DFT (r2SCAN) run on Cu(PF₆)F (space group Imma, #74) finished: distance to the convex hull = 18 meV/atom, crystal binding energy relative to isolated atoms = 3.95 eV atom⁻¹, crystal density = 3.24 g/cm3
r²SCAN+rVV10 run on Cs₂AcBiS₄ (cesium actinium bismuth sulfide) (space group P2/m, #10) finished: distance to the convex hull = 8 meV/atom, crystal binding energy relative to isolated atoms = 4.09 eV atom⁻¹, crystal density = 5.33 g/cm3, E_form (SOC) = -1.510 eV atom⁻¹
DFT (r2SCAN) run on Hf2CP (space group P63/mmc) finished: mean Hf Bader volume = 12.2 Å^3, mean C Bader volume = 14.9 Å^3, mean P Bader volume = 21.4 Å^3
PET-OMat-S (machine-learned potential) run on Hf₂OsPdP₂ (hafnium osmium palladium phosphide) (space group P-4m2, #115) finished: bulk modulus K = 158 GPa
DFT (r2SCAN) run on Ga₂NSb (space group Pmc2₁, #26), ε_[100] = -1.2%, uniaxial finished: density of states N(E) averaged over approximately EF ± 0.2 eV = 0.189 states/eV per atom, elastic strain energy = 0.813 meV/atom, σ_uniaxial (tensile > 0) = -1.149 GPa
r²SCAN with HSE06 band edges run on Ba2MgSi2O7 (space group C2/c), K on Ba's site (remark: further charges may be stable) finished: photoluminescence linewidth at 300 K for recombination of a conduction-band electron with the defect in charge state 0 = 0.77 eV
r²SCAN+SOC run on NaNbO₂ (sodium niobium oxide) (space group P6₃/mmc, #194) finished: intrinsic carrier concentration at 900 K = 6e+15 per cm³
HSE06+D3 run on LiAlP2S6 (space group R3) finished: calculated bandgap energy = 3.70 eV
DFT (r2SCAN) run on intermetallic Ta₄Mo₃Fe (space group Pmmm, #47) finished: T_MFA = 342 K
DFT (r2SCAN) run on Ag₃Sn₂Si₃P₆ (space group I-43m, #217) finished: electric field gradient (EFG) Vzz at silver nuclei = 6.05 ×10²¹ V/m², asymmetry parameter of the electric field gradient at Ag = 0.90, electric field gradient (EFG) Vzz at tin nuclei = -13.5 ×10²¹ V/m², asymmetry parameter of the electric field gradient at Sn = 0.00, electric field gradient (EFG) Vzz at silicon nuclei = -0.055 ×10²¹ V/m², asymmetry parameter of the electric field gradient at Si = 0.00
r²SCAN+SOC run on intermetallic FeRhIrAl (space group F-43m, #216) finished: orbital moment per Fe atom (M ∥ a) = 0.067 μ_B, orbital moment per Rh atom (M ∥ a) = 0.015 μ_B, orbital moment per Ir atom (M ∥ a) = 0.065 μ_B
DFT (r2SCAN) run on SrPdCuGe₂ (strontium palladium copper germanide) (space group I-4m2, #119) finished: plasma frequency along the a axis = 5.2 eV, Drude plasma energy ħω_p in the c direction = 6.2 eV
r²SCAN+D4 run on AsO₂ (space group Pnma, #62) finished: energy barrier for interlayer sliding = 52.47 meV/Å^2, interlayer sliding barrier (at the harder gap if there are two) = 52.47 meV/Å^2
DFT (PBEsol) run on HfTaNb₂Ni₄Si₈ (space group I4mm, #107), magnetic ordering: ferromagnetic finished: magnetic moment per atom = 0.03 μ_B/atom
DFT (r2SCAN) run on Co5Al4Si (space group P4/mmm) finished: mean onsite force constant of the cobalt atoms = 192 N/m, mean onsite force constant of the aluminum atoms = 185 N/m, mean onsite force constant of the silicon atoms = 175 N/m
r²SCAN+rVV10 run on NdYb₃S₆ (neodymium ytterbium sulfide) (space group P2₁/m, #11) finished: Drude plasma frequency = 0.66 eV, RMS Fermi velocity = 0.82 ×10⁵ m/s, electrical resistivity times electron MFP = 127 ×10⁻¹⁶ Ω m², ħω_p,min = 0.46 eV, ωp,max = 0.77 eV, resistivity–mean free path product along the best axis = 81.5 ×10⁻¹⁶ Ω m²
DFT (r2SCAN) run on KLiF₂ (potassium lithium fluoride) (space group P4/nmm, #129) finished: distance to the convex hull = 7 meV/atom, crystal binding energy relative to isolated atoms = 4.09 eV atom⁻¹, crystal density = 2.66 g/cm3
DFT (r2SCAN) run on Ba4TiTa3O12 (space group Im-3m) finished: shear strain at maximum shear stress = 26 %, (001)[100] ideal shear strength = 24.1 GPa
r²SCAN with HSE06 band edges run on 2H delafossite CuAlO₂, copper-site vacancy, growth conditions giving the lowest defect formation energy finished: defect formation enthalpy with the Fermi energy at midgap = 0.21 eV
DFT (r2SCAN) run on Sc2Pt4Si3 (space group Cmce) finished: average imaginary part of the interband relative permittivity (800–2500 nm) = 32
DFT (r2SCAN) run on ZnSiO₃ (space group Ibam, #72) finished: electric field gradient (EFG) Vzz at zinc nuclei = 6.56 ×10²¹ V/m², asymmetry parameter of the electric field gradient at Zn = 0.36, size of the Zn NMR quadrupolar coupling CQ = 19.4 MHz, Zn NQR frequency ν_NQR (highest line) = 5.67 MHz, electric field gradient (EFG) Vzz at silicon nuclei = -1.74 ×10²¹ V/m², asymmetry parameter of the electric field gradient at Si = 0.54
DFT (PBEsol) run on (11-20)-oriented intermetallic IrCo₃ surface (space group P-6m2, #187), 6.4 Å thick finished: magnetic moment per atom = 1.36 μ_B/atom
DFT (r2SCAN) run on Sc₂Rh₅Si (scandium rhodium silicide) (space group Pbam, #55) finished: scandium 3d occupation number per atom = 1.8, centroid of the occupied Sc 3d PDOS (EF = 0) = -2.60 eV, rhodium 4d occupation number per atom = 8.4, centroid of the occupied Rh 4d PDOS (EF = 0) = -2.51 eV, silicon 3p occupation number per atom = 2.8, centroid of the occupied Si 3p PDOS (EF = 0) = -4.05 eV
DFT (r2SCAN) run on intermetallic TiNbZnIn (space group Pmmm, #47) finished: average imaginary part of the interband relative permittivity (800–2500 nm) = 33
DFT (r2SCAN) run on V₄SiC₂ (space group Cmcm, #63) finished: crystal density = 5.59 g/cm3, energy above the lowest-energy combination of other phases = 54 meV/atom, crystal binding energy relative to isolated atoms = 6.12 eV atom⁻¹, DOS at the Fermi level = 0.53 per eV per atom
DFT (r2SCAN) run on intermetallic Fe₃Ni₄ (space group Immm, #71) finished: density of electronic states at εF = 0.73 per eV per atom
r²SCAN+rVV10 run on Li2CdAl4Te8 (space group C2) finished: crystal density = 4.49 g/cm3, energy above the lowest-energy combination of other phases = 15 meV/atom, crystal binding energy relative to isolated atoms = 3.32 eV atom⁻¹
hybrid DFT (HSE06) run on rutile SnO₂ (space group P4₂/mnm, #136), magnesium atom occupying a tin lattice site (remark: the host may rearrange around Mg_Sn(+1); another spin is within 0.1 eV) finished: spin magnetic moment in the +1 charge state = 3 μ_B
HSE06+SOC run on BaP₃ (barium phosphide) (space group C2/m, #12), holes finished: peak thermoelectric power factor per relaxation time at 300 K for a thermopower magnitude of 100 μV/K or more = 17 ×10¹⁰ W/(m K² s)
DFT (r2SCAN) run on intermetallic BaAu₃Ga₂ (space group Cmcm, #63) finished: energy width ΔE of the hyperbolic window = 0.00 eV, average imaginary part of the interband relative permittivity (800–2500 nm) = 37
hybrid DFT (HSE06) run on orthorhombic Ba2SiO4 (space group Pnma), B substituting for Si, 1 in 4 (remark: doubtful: it includes the strain energy of another functional's geometry) finished: ΔE_sub = 4.14 eV
DFT (r2SCAN) run on BAl₆Sb₆As (space group R3m, #160) finished: min. optical phonon freq. at Γ (imag. as negative) = 31.85 cm⁻¹